Calculated properties

ε-trinickel nitride, neon at an interstitial site | r²SCAN | binding energy of one added Ne atom -5.27 eV | volume that one added Ne atom takes up 18.8 Å³ | change of the cell's net moment with one Ne atom added 0.00 μB